{"compound": "HfNi₂Pt", "space_group": "P4/mmm, no. 123", "method": "r²SCAN", "interband ε2 (0.5 eV)": 0.21, "interband ε2 (0.75 eV)": 1.5, "interband ε2 (1 eV)": 11, "interband ε2 (1.25 eV)": 24, "interband ε2 (1.5 eV)": 39, "interband ε2 (2 eV)": 38}
{"compound": "AgPd₂Se₄", "space_group": "Fd-3m, no. 227", "method": "r²SCAN", "interband ε2 (3 eV)": 11, "interband ε2 (5 eV)": 3.7}
{"compound": "LaAu4In3", "space_group": "R-3m", "method": "r²SCAN", "interband ε2 (0.5 eV)": 62, "interband ε2 (0.75 eV)": 53, "interband ε2 (1 eV)": 48, "interband ε2 (1.25 eV)": 42, "interband ε2 (1.5 eV)": 31, "interband ε2 (2 eV)": 24}
{"compound": "Sc₂Ni₃Cu", "space_group": "P6₃/mmc, no. 194", "method": "r²SCAN", "interband ε2 (0.5 eV)": 88, "interband ε2 (0.75 eV)": 75, "interband ε2 (1 eV)": 42, "interband ε2 (1.25 eV)": 38, "interband ε2 (1.5 eV)": 38, "interband ε2 (2 eV)": 25}
{"compound": "Sr₂Pd₄GaAs₃", "space_group": "P-4m2, no. 115", "method": "r²SCAN", "interband ε2 (0.5 eV)": 75, "interband ε2 (0.75 eV)": 36, "interband ε2 (1 eV)": 26, "interband ε2 (1.25 eV)": 16, "interband ε2 (1.5 eV)": 19, "interband ε2 (2 eV)": 9.9}
{"compound": "Y₂NiPtSi₄", "space_group": "Amm2, no. 38", "method": "r²SCAN", "interband ε2 (3 eV)": 14, "interband ε2 (5 eV)": 8.5}
{"compound": "Pd₇Bi₃", "space_group": "C2/m, no. 12", "method": "r²SCAN", "interband ε2 (0.5 eV)": 94, "interband ε2 (0.75 eV)": 67, "interband ε2 (1 eV)": 45, "interband ε2 (1.25 eV)": 35, "interband ε2 (1.5 eV)": 29, "interband ε2 (2 eV)": 24}
{"compound": "B2 DyCd", "method": "r²SCAN", "interband ε2 (3 eV)": 11, "interband ε2 (5 eV)": 3.7}
{"compound": "LaPtSnSi", "space_group": "P2₁/m, no. 11", "method": "r²SCAN", "interband ε2 (3 eV)": 14, "interband ε2 (5 eV)": 7.9}
{"compound": "CaFeRuB₂", "space_group": "I-4m2, no. 119", "method": "r²SCAN", "interband ε2 (0.5 eV)": 13, "interband ε2 (0.75 eV)": 26, "interband ε2 (1 eV)": 36, "interband ε2 (1.25 eV)": 19, "interband ε2 (1.5 eV)": 17, "interband ε2 (2 eV)": 10}
{"compound": "BaIr2GeP", "space_group": "I4mm", "method": "r²SCAN", "interband ε2 (0.5 eV)": 8.7, "interband ε2 (0.75 eV)": 5.3, "interband ε2 (1 eV)": 5.7, "interband ε2 (1.25 eV)": 13, "interband ε2 (1.5 eV)": 14, "interband ε2 (2 eV)": 18}
{"compound": "Sc₆C₂NSe₃", "space_group": "C2/m, no. 12", "method": "r²SCAN", "interband ε2 (3 eV)": 7.3, "interband ε2 (5 eV)": 9.4}
{"compound": "La₂Rh₂Cu", "space_group": "C2/c, no. 15", "method": "r²SCAN", "interband ε2 (0.5 eV)": 48, "interband ε2 (0.75 eV)": 35, "interband ε2 (1 eV)": 31, "interband ε2 (1.25 eV)": 30, "interband ε2 (1.5 eV)": 27, "interband ε2 (2 eV)": 21}
{"compound": "PdPt₂Se₄", "space_group": "Fd-3m, no. 227", "method": "r²SCAN", "interband ε2 (0.5 eV)": 4.9, "interband ε2 (0.75 eV)": 5.7, "interband ε2 (1 eV)": 28, "interband ε2 (1.25 eV)": 33, "interband ε2 (1.5 eV)": 25, "interband ε2 (2 eV)": 24}
{"compound": "BiO₂", "space_group": "P4₂/mnm, no. 136", "method": "r²SCAN", "interband ε2 (0.5 eV)": 1.3, "interband ε2 (0.75 eV)": 1.4, "interband ε2 (1 eV)": 1.5, "interband ε2 (1.25 eV)": 1.2, "interband ε2 (1.5 eV)": 0.82, "interband ε2 (2 eV)": 0.54}
{"compound": "Sc₃Zr₃RhTe₂", "space_group": "P-62m, no. 189", "method": "r²SCAN", "interband ε2 (3 eV)": 12, "interband ε2 (5 eV)": 6.8}
{"compound": "Ba2Pt3AgGe4", "space_group": "P-4m2", "method": "r²SCAN", "interband ε2 (0.5 eV)": 55, "interband ε2 (0.75 eV)": 48, "interband ε2 (1 eV)": 31, "interband ε2 (1.25 eV)": 23, "interband ε2 (1.5 eV)": 18, "interband ε2 (2 eV)": 12}
{"compound": "Sc₂W₂Si₂C", "space_group": "C2/m, no. 12", "method": "r²SCAN", "interband ε2 (0.5 eV)": 51, "interband ε2 (0.75 eV)": 33, "interband ε2 (1 eV)": 28, "interband ε2 (1.25 eV)": 24, "interband ε2 (1.5 eV)": 22, "interband ε2 (2 eV)": 19}
{"compound": "Sr4AgGa3", "space_group": "Pmm2", "method": "r²SCAN", "interband ε2 (3 eV)": 6.0, "interband ε2 (5 eV)": 4.0}
{"compound": "ZrAt₂Cl", "space_group": "Cmcm, no. 63", "method": "r2SCAN+rVV10", "interband ε2 (0.5 eV)": 1.9, "interband ε2 (0.75 eV)": 1.5, "interband ε2 (1 eV)": 0.61, "interband ε2 (1.25 eV)": 0.35, "interband ε2 (1.5 eV)": 0.24, "interband ε2 (2 eV)": 0.41}
{"compound": "U₂N₂Se", "space_group": "P-3m1, no. 164", "method": "r²SCAN", "interband ε2 (0.5 eV)": 18, "interband ε2 (0.75 eV)": 13, "interband ε2 (1 eV)": 12, "interband ε2 (1.25 eV)": 8.5, "interband ε2 (1.5 eV)": 5.9, "interband ε2 (2 eV)": 6.5}
{"compound": "Mg₄HfPt₅", "space_group": "P4/mmm, no. 123", "method": "r²SCAN", "interband ε2 (0.5 eV)": 88, "interband ε2 (0.75 eV)": 64, "interband ε2 (1 eV)": 33, "interband ε2 (1.25 eV)": 21, "interband ε2 (1.5 eV)": 15, "interband ε2 (2 eV)": 11}
{"compound": "YTh₂P₃", "space_group": "Immm, no. 71", "method": "r²SCAN", "interband ε2 (0.5 eV)": 4.3, "interband ε2 (0.75 eV)": 1.5, "interband ε2 (1 eV)": 0.93, "interband ε2 (1.25 eV)": 0.78, "interband ε2 (1.5 eV)": 0.76, "interband ε2 (2 eV)": 2.7}
{"compound": "Dy₄Ni₂InGe₄", "space_group": "C2/m, no. 12", "method": "r²SCAN", "interband ε2 (0.5 eV)": 33, "interband ε2 (0.75 eV)": 24, "interband ε2 (1 eV)": 26, "interband ε2 (1.25 eV)": 25, "interband ε2 (1.5 eV)": 22, "interband ε2 (2 eV)": 21}